We ran HISS on CaGa2S2Te2 [C2] and found that its volume of the conventional unit cell is 405.6 Å³ and its number of atoms in the cell is 14.

We ran MACE-MPA-0 (machine-learned potential) on Sc₂Co₂MnFeGe₄ [C222, #21] (remark: not the ground state) and found that its volume of the conventional unit cell is 301.9 Å³ and its number of formula units Z is 2.

When Zr₂InSn [P4/mmm, #123] is calculated with DFT-PBEsol, the volume of the conventional unit cell (4 atoms) is 85.64 Å³.

We ran optPBE-vdW on Y₂ZnSb₄ [P4̄m2, #115] and found that its volume of the conventional unit cell (Z = 1) is 189.1 Å³ and its volume per atom is 27.01 Å³.

We ran DFT-HSE06 on Ba₂Au₄SiGeS₄Se₄ [P2, #3] and found that its volume of the conventional unit cell is 430.6 Å³ and its number of formula units Z is 1.

When Mg2HgO3 [P-3m1] is calculated with MACE-MPA-0 (machine-learned potential), the volume of the conventional unit cell (Z = 1) is 67.93 Å³ and the volume per atom is 11.32 Å³.

We ran HISS on Mg₄LaAg [P4/mmm, #123] and found that its volume of the conventional unit cell (Z = 1) is 145.0 Å³.

We ran SevenNet-0+D3(BJ) (machine-learned potential) on BeMg₂SeTe₂ [Imm2, #44] and found that its volume of the conventional unit cell is 317.8 Å³, its number of atoms in the cell is 12 and its volume per atom is 26.48 Å³.

When Ni₂AuCuN [P4/mmm, #123] is calculated with PET-OMat-S (machine-learned potential), the volume of the conventional unit cell is 57.48 Å³ and the number of formula units Z is 1.

We ran r2SCAN+D4 on NbTeSeBr₂ [P1̄, #2] and found that its volume of the conventional unit cell (10 atoms) is 286.6 Å³.

We ran DFT-r2SCAN on CaAu₂Si [Cmcm, #63] and found that its volume of the conventional unit cell is 334.1 Å³ and its number of formula units Z is 4.

When NbMoN [P3m1, #156] is calculated with DFT-PBEsol, the volume of the conventional unit cell (3 atoms) is 38.24 Å³.

When CsRbSnBr₂Cl₄ [I4̄m2, #119] is calculated with DFT-PBE, the volume of the conventional unit cell is 626.2 Å³, the number of atoms in the cell is 18 and the volume per atom is 34.79 Å³.

We ran r2SCAN+U on double perovskite La₂MnCrO₆ and found that its volume of the conventional unit cell is 240.4 Å³ and its number of atoms in the cell is 20.

When Li2AcInSe3S [Cm] is calculated with SCAN0, the volume of the conventional unit cell is 385.6 Å³ and the number of atoms in the cell is 16.

We ran DFT-HSE06 on Au₃Cu₅ [Cmmm, #65] and found that its volume of the conventional unit cell (Z = 2) is 226.5 Å³.